Computed values

| formula | space group | functional | result |
|---|---|---|---|
| GeV₂O₆ | P1̄ | r²SCAN+U | modulus of elasticity in shear 69 GPa; Young's modulus E 181 GPa |
| Rh₂NbGe | I4/mmm | DFT (r2SCAN) | modulus of elasticity in shear 61.1 GPa; Young's modulus E 169 GPa; Poisson ratio 0.38; crystal density 10.5 g cm⁻³; B 233 GPa; universal elastic anisotropy index 2.0 |
| W₄Mo₃ | I4/mmm | DFT (r2SCAN) | modulus of elasticity in shear 147 GPa; Young's modulus E 378 GPa; Poisson ratio 0.29; crystal density 15.4 g cm⁻³; B 299 GPa; universal elastic anisotropy index 0.09 |
| Y12Al7Ge | I4/mcm | DFT (r2SCAN) | modulus of elasticity in shear 42.2 GPa; Young's modulus E 103 GPa; Poisson ratio 0.22; crystal density 4.20 g cm⁻³; B 61.7 GPa; universal elastic anisotropy index 0.01 |
| ErMo6Se8 | R-3 | DFT (r2SCAN) | modulus of elasticity in shear 38.9 GPa; Young's modulus E 101 GPa; Poisson ratio 0.29; crystal density 7.45 g cm⁻³; B 77.7 GPa; universal elastic anisotropy index 1.3 |
| C₈H₁₂CdN₆O₄S₂ | P2₁/c | r²SCAN+rVV10 | modulus of elasticity in shear 8.7 GPa; Young's modulus E 23.2 GPa; Poisson ratio 0.33; crystal density 1.88 g cm⁻³; B 20.2 GPa; universal elastic anisotropy index 1.9 |
| Li₃Ni₅O₁₀ | P1 | r²SCAN+U | modulus of elasticity in shear 62 GPa; Young's modulus E 157 GPa |
| chalcopyrite CuAlS₂ | - | DFT (r2SCAN) | modulus of elasticity in shear 38 GPa; Young's modulus E 100 GPa |
| BaSrMgSb₂ | Cmc2₁ | r²SCAN+rVV10 | modulus of elasticity in shear 21.0 GPa; Young's modulus E 52.0 GPa; Poisson ratio 0.24; crystal density 4.63 g cm⁻³; B 31.2 GPa; universal elastic anisotropy index 1.0 |
| HgBiSb | P21/m | r²SCAN+rVV10 | modulus of elasticity in shear 7.3 GPa; Young's modulus E 19.2 GPa; Poisson ratio 0.31; crystal density 8.71 g cm⁻³; B 14.9 GPa; universal elastic anisotropy index 3.5 |
| La6AgBi5 | C2/m | DFT (r2SCAN) | modulus of elasticity in shear 23 GPa; Young's modulus E 59 GPa |
| AlCr2Se4 | Fd-3m | DFT (r2SCAN) | modulus of elasticity in shear 27.8 GPa; Young's modulus E 74.4 GPa; Poisson ratio 0.34; crystal density 4.96 g cm⁻³; B 75.1 GPa; universal elastic anisotropy index 1.2 |
| Zn₂SnS₂Cl₄ | P4̄m2 | r²SCAN+rVV10 | modulus of elasticity in shear 12 GPa; Young's modulus E 30 GPa |
| Li₃BO₃ | P2₁/c | DFT (r2SCAN) | modulus of elasticity in shear 45.2 GPa; Young's modulus E 114 GPa; Poisson ratio 0.26; crystal density 2.20 g cm⁻³; B 77.3 GPa; universal elastic anisotropy index 0.98 |
| Sc7Al8TiF48 | R-3 | DFT (r2SCAN) | modulus of elasticity in shear 36 GPa; Young's modulus E 70 GPa |
| LaY₂S₃ | Immm | DFT (r2SCAN) | modulus of elasticity in shear 44.8 GPa; Young's modulus E 116 GPa; Poisson ratio 0.29; crystal density 5.06 g cm⁻³; B 93.9 GPa; universal elastic anisotropy index 2.6 |
| BaNb₃S₆ | P6₃/mcm | DFT (r2SCAN) | modulus of elasticity in shear 35.2 GPa; Young's modulus E 89.3 GPa; Poisson ratio 0.27; crystal density 4.29 g cm⁻³; B 63.1 GPa; universal elastic anisotropy index 1.4 |
| walstromite (BaCa₂Si₃O₉) | - | r²SCAN+rVV10 | modulus of elasticity in shear 46 GPa; Young's modulus E 117 GPa |
| Ti4CuN2 | Cmcm | DFT (r2SCAN) | modulus of elasticity in shear 122 GPa; Young's modulus E 305 GPa |
| MgHfO₃ | R3c | r²SCAN+rVV10 | modulus of elasticity in shear 98 GPa; Young's modulus E 248 GPa |
| ordered CaSe₀.₇₅S₀.₂₅ | P2/c | r²SCAN+rVV10 | modulus of elasticity in shear 38.8 GPa; Young's modulus E 94.6 GPa; Poisson ratio 0.22; crystal density 3.56 g cm⁻³; B 56.0 GPa; universal elastic anisotropy index 0.36 |
| LiCd₂AlTe₄ | Pmn2₁ | r²SCAN+rVV10 | modulus of elasticity in shear 14 GPa; Young's modulus E 36 GPa |
| Fe2Co3Si | P-3m1 | DFT (r2SCAN) | modulus of elasticity in shear 122 GPa; Young's modulus E 307 GPa |
| Fe2CoSn | Cmcm | DFT (r2SCAN) | modulus of elasticity in shear 57 GPa; Young's modulus E 148 GPa |
| C₃H₉Cl₃GaOP | Cc | r²SCAN+rVV10 | modulus of elasticity in shear 4.8 GPa; Young's modulus E 12.3 GPa; Poisson ratio 0.30; crystal density 1.86 g cm⁻³; B 9.9 GPa; universal elastic anisotropy index 3.0 |
| Ti₅Ge₄ | Pnma | DFT (r2SCAN) | modulus of elasticity in shear 86 GPa; Young's modulus E 214 GPa |
| Ir₂Al₈Si | C2/m | DFT (r2SCAN) | modulus of elasticity in shear 83.5 GPa; Young's modulus E 209 GPa; Poisson ratio 0.25; crystal density 6.20 g cm⁻³; B 137 GPa; universal elastic anisotropy index 0.20 |
| VMoGe₄ | C2/m | DFT (r2SCAN) | modulus of elasticity in shear 130 GPa; Young's modulus E 302 GPa; Poisson ratio 0.16; crystal density 8.17 g cm⁻³; B 149 GPa; universal elastic anisotropy index 0.43 |
| CsLi(NH2)2 | P6222 | DFT (r2SCAN) | modulus of elasticity in shear 9.5 GPa; Young's modulus E 24.6 GPa; Poisson ratio 0.30; crystal density 2.98 g cm⁻³; B 19.8 GPa; universal elastic anisotropy index 0.49 |
| Na₂ZnNiO₄ | P2/c | DFT (r2SCAN) | modulus of elasticity in shear 73 GPa; Young's modulus E 185 GPa |
| ZrNi₂Pt | Cmcm | DFT (r2SCAN) | modulus of elasticity in shear 80.4 GPa; Young's modulus E 213 GPa; Poisson ratio 0.33; crystal density 11.9 g cm⁻³; B 204 GPa; universal elastic anisotropy index 0.26 |
| LaMnAl3 | Pm-3m | DFT (r2SCAN) | modulus of elasticity in shear 53.0 GPa; Young's modulus E 126 GPa; Poisson ratio 0.19; crystal density 4.51 g cm⁻³; B 66.7 GPa; universal elastic anisotropy index 1.8 |